r2SCAN run on MnPdCu2 [Pmmn] finished: quadrupole coupling size (Pd) = 58.8 MHz, highest NQR line (Pd) = 17.0 MHz, field gradient Vzz (Cu) = 0.94 ×10²¹ V/m², field gradient's asymmetry (Cu) = 0.56, quadrupole coupling size (Cu) = 4.98 MHz, highest NQR line (Cu) = 2.62 MHz
r2SCAN run on Ba2YBiO6 [R-3] finished: quadrupole coupling size (O) = 4.95 MHz, highest NQR line (O) = 1.48 MHz
r2SCAN run on Sc12Ni6In [Im-3] finished: quadrupole coupling size (Ni) = 27.7 MHz, highest NQR line (Ni) = 15.1 MHz, field gradient Vzz (In) = 0.00 ×10²¹ V/m²
r²SCAN+rVV10 run on Rb2InP2S7 [C2/m] finished: quadrupole coupling size (In) = 153 MHz, highest NQR line (In) = 25.4 MHz
r2SCAN run on Sr3Ni2Cu2P4 [P-3m1] finished: quadrupole coupling size (Cu) = 61.0 MHz, highest NQR line (Cu) = 30.5 MHz
r²SCAN+rVV10 run on CsTl6Bi2 [P4/mmm] finished: quadrupole coupling size (Bi) = 433 MHz, highest NQR line (Bi) = 72.2 MHz
r2SCAN run on Ti2NbMo [Cmcm] finished: quadrupole coupling size (Nb) = 40.2 MHz, highest NQR line (Nb) = 6.53 MHz, field gradient Vzz (Mo) = 10.2 ×10²¹ V/m², field gradient's asymmetry (Mo) = 0.47, quadrupole coupling size (Mo) = 5.42 MHz, highest NQR line (Mo) = 1.56 MHz
r2SCAN run on SrMgIr2Si [P4/nmm] finished: quadrupole coupling size (Mg) = 1.24 MHz, highest NQR line (Mg) = 0.372 MHz, field gradient Vzz (Si) = -2.03 ×10²¹ V/m², field gradient's asymmetry (Si) = 0.00
r2SCAN run on Sc2ZrPdCu2Al3 [Amm2] finished: quadrupole coupling size (Zr) = 15.0 MHz, highest NQR line (Zr) = 4.35 MHz, field gradient Vzz (Pd) = -5.60 ×10²¹ V/m², field gradient's asymmetry (Pd) = 0.51, quadrupole coupling size (Pd) = 89.4 MHz, highest NQR line (Pd) = 25.6 MHz
r2SCAN run on Ba2Ni2Ag [Immm] finished: quadrupole coupling size (Ni) = 17.8 MHz, highest NQR line (Ni) = 9.56 MHz, field gradient Vzz (Ag) = -15.2 ×10²¹ V/m², field gradient's asymmetry (Ag) = 0.53
r2SCAN run on Ni2Zn2Ga [C2/m] finished: quadrupole coupling size (Zn) = 4.40 MHz, highest NQR line (Zn) = 1.25 MHz, field gradient Vzz (Ga) = 8.22 ×10²¹ V/m², field gradient's asymmetry (Ga) = 0.07, quadrupole coupling size (Ga) = 34.0 MHz, highest NQR line (Ga) = 17.0 MHz
r2SCAN run on Hf2NiAl8 [P4/mmm] finished: quadrupole coupling size (Ni) = 8.67 MHz, highest NQR line (Ni) = 4.33 MHz
r2SCAN run on TiCuZn [P-62m] finished: quadrupole coupling size (Zn) = 7.42 MHz, highest NQR line (Zn) = 2.22 MHz
r2SCAN run on SrLa2Zn3 [P4/mmm] finished: quadrupole coupling size (La) = 15.8 MHz, highest NQR line (La) = 3.39 MHz
r²SCAN+rVV10 run on C19H12BrN [P-1] finished: quadrupole coupling size (Br) = 542 MHz, highest NQR line (Br) = 271 MHz
r2SCAN run on LiLa2Ni4Si3 [P-4m2] finished: quadrupole coupling size (La) = 51.0 MHz, highest NQR line (La) = 10.8 MHz
r2SCAN run on NbVAl6 [P4/mmm] finished: quadrupole coupling size (V) = 6.04 MHz, highest NQR line (V) = 1.29 MHz
r2SCAN run on BaZnSn [P63/mmc] finished: quadrupole coupling size (Zn) = 28.7 MHz, highest NQR line (Zn) = 8.62 MHz, field gradient Vzz (Sn) = -7.46 ×10²¹ V/m², field gradient's asymmetry (Sn) = 0.00
r2SCAN run on La2RuRh3 [P63/mmc] finished: quadrupole coupling size (Ru) = 34.0 MHz, highest NQR line (Ru) = 10.2 MHz, field gradient Vzz (Rh) = -8.30 ×10²¹ V/m², field gradient's asymmetry (Rh) = 0.17
r²SCAN+rVV10 run on MnHf3Se8 [R-3m] finished: quadrupole coupling size (Hf) = 423 MHz, highest NQR line (Hf) = 85.8 MHz
r²SCAN+rVV10 run on KCuZrTeS2 [Cmcm] finished: quadrupole coupling size (Cu) = 9.02 MHz, highest NQR line (Cu) = 4.51 MHz, field gradient Vzz (Zr) = 5.52 ×10²¹ V/m², field gradient's asymmetry (Zr) = 0.39, quadrupole coupling size (Zr) = 23.5 MHz, highest NQR line (Zr) = 6.85 MHz
r²SCAN+rVV10 run on MnTiTe4 [P2/m] finished: quadrupole coupling size (Ti) = 13.0 MHz, highest NQR line (Ti) = 2.67 MHz
r²SCAN+rVV10 run on NaOH [P21/m] finished: quadrupole coupling size (O) = 8.58 MHz, highest NQR line (O) = 2.57 MHz, field gradient Vzz (H) = 4.52 ×10²¹ V/m², field gradient's asymmetry (H) = 0.00, quadrupole coupling size (H) = 0.312 MHz, highest NQR line (H) = 0.234 MHz
r2SCAN run on PdInGa2 [Cmcm] finished: quadrupole coupling size (In) = 299 MHz, highest NQR line (In) = 45.9 MHz, field gradient Vzz (Ga) = -1.33 ×10²¹ V/m², field gradient's asymmetry (Ga) = 0.13, quadrupole coupling size (Ga) = 5.48 MHz, highest NQR line (Ga) = 2.75 MHz